Calculated properties

With N12-SX, we obtain for RuInI6 (C2) a net moment of 1.00 μB/formula unit.

With r2SCAN, we obtain for FeCoZnGe (I-4m2) a net moment of 0.00 μB/formula unit.

Calculations on defect chalcopyrite CdAl$_{2}$Te$_{4}$ with r2SCAN yield a net moment of 0.00 μB/formula unit.

Calculations on TiSnF6 (Fm-3m) with r2SCAN yield a net moment of 0.00 μB/formula unit.

Calculations on millerite (NiS) (R3m) with HSE06+D3 (remark: D3 may have made this false) yield a net moment of 0.0 μB/formula unit.

With r2SCAN+U, we obtain for CsNiTiOF5 (Imma) a net moment of 0.00 μB/formula unit.

Calculations on TiPd$_{3}$Zn$_{2}$ (P4/mmm) with r2SCAN+D3(BJ) yield a net moment of 0.75 μB/formula unit.

With r2SCAN+rVV10, we obtain for MnIrPtAl (F-43m) (remark: another spin order may be lower) a net moment of 4.94 μB/formula unit.

With BLYP, we obtain for FeAl$_{2}$O$_{4}$ spinel (remark: in its own antiferromagnetic order) a net moment of 0.00 μB/formula unit.

Calculations on Sr$_{2}$Ag$_{3}$Ge$_{5}$ (P$\bar{4}$m2) with r2SCAN yield a net moment of 0.00 μB/formula unit.

With r2SCAN, we obtain for Fe$_{2}$CoNi$_{2}$ (R$\bar{3}$m) (remark: another spin order may be lower) a net moment of 8.79 μB/formula unit.

With PBE+U, we obtain for Li$_{7}$Fe$_{4}$VO$_{12}$ (C2) a net moment of 0.00 μB/formula unit.